First-principles data

CO2 in P6222 by PBE -> unit cell volume 74.06 Å³, number of formula units Z 3
Mg₃BN₃ (magnesium boron nitride) in P6₃/m by PET-OMAD-S (machine-learned potential) -> unit cell volume 141.5 Å³, number of formula units Z 2